First-principles data

rev-vdW-DF2 run on rhombohedral Li3(O2)F (space group No. 166) finished: total magnetic moment = 0.00 μB/formula unit
r2SCAN meta-GGA run on orthorhombic CaAgSb (space group No. 62) finished: total magnetic moment = 0.00 μB/formula unit